First-principles data

HfTiI6 [C2/m] / r²SCAN + SOC / orbital moments (spins along b, Ti): -0.009 μB
ThS2Cl2 [C2/m] / r²SCAN+rVV10 shifted to the HSE06 gap / refractive index at 589 nm (at 51° from c): 2.04 / refractive index at 589 nm (along b): 2.12 / refractive index at 589 nm (at 30° from a): 2.19
RhPdPt [P3m1] / r2SCAN meta-GGA / volume: 14.7 Å³/atom
RhSbS [P213], holes / r²SCAN + SOC (remark: The undoped crystal's own electrons and holes change the coefficient by 10 μV/K or more up to 10¹⁸ per cm³ at 900 K, and the second set's often at heavier doping and lower temperature too. Those values hang on the gap, and on giving electrons and holes the same relaxation time. r2SCAN usually makes a gap too narrow. HSE06 gives these bands a gap of 1.43 eV) / Seebeck coefficient at 900 K (doping 1e+18 per cm³): 504 μV/K / Seebeck coefficient at 900 K (doping 1e+19 per cm³): 518 μV/K / Seebeck coefficient at 900 K (doping 1e+20 per cm³): 327 μV/K / Seebeck coefficient at 900 K (doping 1e+21 per cm³): 149 μV/K